{"formula": "In₀.₈₅Zn₀.₁₅O₁.₄₃ glass", "xc": "r²SCAN+rVV10", "remark": "a learned potential made the glass", "vibrational entropy at 300 K [k_B per atom]": 2.75, "phonon zero-point energy [meV/atom]": 59.1}
{"formula": "Al₁₂Ga₆Ag", "sg": "R3̄", "xc": "DFT-r2SCAN", "E_hull [meV/atom]": 119, "cohesion energy [eV atom⁻¹]": 3.20, "Fermi-level density of states [per eV per atom]": 0.37, "band value of the electronic specific heat coefficient [mJ/(mol K²)]": 16.5, "mass per unit volume [g/cm3]": 4.26}
{"formula": "Sr2SeTe", "sg": "R-3m", "xc": "DFT-r2SCAN", "entropy at 298.15 K [J/(mol K)]": 172.76}
{"formula": "AgK₂P", "sg": "Cmcm", "xc": "r²SCAN+rVV10", "heat capacity at 50 K and constant volume [J/(mol K)]": 43.6, "heat capacity at 100 K and constant volume [J/(mol K)]": 73.6, "heat capacity at 200 K and constant volume [J/(mol K)]": 91.2, "heat capacity at 298 K and constant volume [J/(mol K)]": 95.6, "heat capacity at 600 K and constant volume [J/(mol K)]": 98.8, "heat capacity at 1000 K and constant volume [J/(mol K)]": 99.2}
{"formula": "ZnCu₅Y₆", "sg": "Cmmm", "xc": "DFT-r2SCAN", "E_hull [meV/atom]": 19, "cohesion energy [eV atom⁻¹]": 4.05, "Fermi-level density of states [per eV per atom]": 0.52, "band value of the electronic specific heat coefficient [mJ/(mol K²)]": 14.8, "mass per unit volume [g/cm3]": 6.02}
{"formula": "SnIrNiTi", "sg": "I4̄m2", "xc": "PBEsol+DMFT", "electronic specific-heat coefficient γ [mJ/(mol K²)]": 28.196}
{"formula": "CuAg₄I₅", "sg": "P1̄", "xc": "r²SCAN+rVV10, harmonic, at constant volume", "lattice specific heat at 298 K in the harmonic approximation (r2SCAN) [J/(mol K)]": 246}
{"formula": "Mo4Cr", "sg": "P-1", "xc": "PBEsol+DMFT", "electronic specific-heat coefficient γ [mJ/(mol K²)]": 8.925}
{"formula": "GaHg₂CuS₄", "sg": "I4̄", "xc": "PET-OMAD-S (machine-learned potential)", "lowest q = 0 optical phonon frequency ν_opt (minus sign if imaginary) [cm⁻¹]": 35.38, "direction-averaged CLTE at 300 K [×10⁻⁶ K⁻¹]": 5.269, "mean Gruneisen parameter ⟨γ⟩ (300 K)": 0.615, "Cp (300 K) [J/(mol K)]": 184.72, "entropy at 298.15 K [J/(mol K)]": 294.72}
{"formula": "Ru₃Mn", "sg": "P6₃/mmc", "xc": "r²SCAN, harmonic, at constant volume", "lattice specific heat at 298 K in the harmonic approximation (r2SCAN) [J/(mol K)]": 93.2}
{"formula": "Ag4Br2Cl5", "sg": "P-1", "xc": "r²SCAN+rVV10", "E_hull [meV/atom]": 63, "cohesion energy [eV atom⁻¹]": 2.50, "Fermi-level density of states [per eV per atom]": 0.45, "band value of the electronic specific heat coefficient [mJ/(mol K²)]": 11.7, "mass per unit volume [g/cm3]": 4.57}
{"formula": "ScYP₂", "sg": "R3̄m", "xc": "DFT-PBEsol", "entropy at 298.15 K [J/(mol K)]": 102.00}
{"formula": "WCu₃O₆", "sg": "Pa3̄", "xc": "DFT-r2SCAN", "lattice vibrational entropy at 50 K [J/(mol K)]": 21, "lattice vibrational entropy at 100 K [J/(mol K)]": 62, "lattice vibrational entropy at 200 K [J/(mol K)]": 145, "lattice vibrational entropy at 298 K [J/(mol K)]": 215, "lattice vibrational entropy at 600 K [J/(mol K)]": 365, "lattice vibrational entropy at 1000 K [J/(mol K)]": 486}
{"formula": "RhNiMgSc", "sg": "P4mm", "xc": "DFT-r2SCAN", "E_hull [meV/atom]": 65, "cohesion energy [eV atom⁻¹]": 4.53, "Fermi-level density of states [per eV per atom]": 0.30, "band value of the electronic specific heat coefficient [mJ/(mol K²)]": 2.80, "mass per unit volume [g/cm3]": 6.32}
{"formula": "SrGe₂P₂", "sg": "P4₂mc", "xc": "DFT-r2SCAN", "heat capacity at 50 K and constant volume [J/(mol K)]": 37.0, "heat capacity at 100 K and constant volume [J/(mol K)]": 72.0, "heat capacity at 200 K and constant volume [J/(mol K)]": 103.5, "heat capacity at 298 K and constant volume [J/(mol K)]": 114.0, "heat capacity at 600 K and constant volume [J/(mol K)]": 122.0, "heat capacity at 1000 K and constant volume [J/(mol K)]": 123.5}
{"formula": "Rh2CoSn", "sg": "I4/mmm", "xc": "DFT-r2SCAN", "lattice vibrational entropy at 50 K [J/(mol K)]": 11.6, "lattice vibrational entropy at 100 K [J/(mol K)]": 44.0, "lattice vibrational entropy at 200 K [J/(mol K)]": 99.2, "lattice vibrational entropy at 298 K [J/(mol K)]": 136.0, "lattice vibrational entropy at 600 K [J/(mol K)]": 203.6, "lattice vibrational entropy at 1000 K [J/(mol K)]": 254.4}
{"formula": "Al₂Fe₃Nb", "sg": "C2/m", "xc": "DFT-r2SCAN", "E_hull [meV/atom]": 81, "cohesion energy [eV atom⁻¹]": 4.79, "Fermi-level density of states [per eV per atom]": 0.62, "band value of the electronic specific heat coefficient [mJ/(mol K²)]": 8.76, "mass per unit volume [g/cm3]": 6.59}
{"formula": "Pb₃NiSr", "sg": "I4mm", "xc": "PBEsol+DMFT", "electronic specific-heat coefficient γ [mJ/(mol K²)]": 4.770}
{"formula": "CuRh₃La₄", "sg": "Pmm2", "xc": "DFT-r2SCAN", "E_hull [meV/atom]": 24, "cohesion energy [eV atom⁻¹]": 5.13, "Fermi-level density of states [per eV per atom]": 0.62, "band value of the electronic specific heat coefficient [mJ/(mol K²)]": 11.76, "mass per unit volume [g/cm3]": 8.04}
{"formula": "Nb2Mn2Ru2AlGa", "sg": "P-4m2", "xc": "PBEsol+DMFT", "electronic specific-heat coefficient γ [mJ/(mol K²)]": 47.640}
{"formula": "YMoB3", "sg": "P21/m", "xc": "DFT-r2SCAN", "E_hull [meV/atom]": 0.0, "cohesion energy [eV atom⁻¹]": 6.31, "Fermi-level density of states [per eV per atom]": 0.20, "band value of the electronic specific heat coefficient [mJ/(mol K²)]": 2.40, "mass per unit volume [g/cm3]": 6.27}
{"formula": "Pt₃Co₃MoCr₂Ta₃", "sg": "P1̄", "xc": "PBEsol+DMFT", "electronic specific-heat coefficient γ [mJ/(mol K²)]": 41.40}
{"formula": "Ga₄As₃Bi", "sg": "P4̄3m", "xc": "PET-OMAD-S (machine-learned potential)", "lowest q = 0 optical phonon frequency ν_opt (minus sign if imaginary) [cm⁻¹]": 53.73, "direction-averaged CLTE at 300 K [×10⁻⁶ K⁻¹]": 5.980, "mean Gruneisen parameter ⟨γ⟩ (300 K)": 0.626, "Cp (300 K) [J/(mol K)]": 189.52, "entropy at 298.15 K [J/(mol K)]": 294.40}
{"formula": "CaMoSiO5", "sg": "C2/c", "xc": "r²SCAN+U", "lattice vibrational entropy at 50 K [J/(mol K)]": 9.6, "lattice vibrational entropy at 100 K [J/(mol K)]": 34.4, "lattice vibrational entropy at 200 K [J/(mol K)]": 92.0, "lattice vibrational entropy at 298 K [J/(mol K)]": 142.4, "lattice vibrational entropy at 600 K [J/(mol K)]": 256.0, "lattice vibrational entropy at 1000 K [J/(mol K)]": 351.2}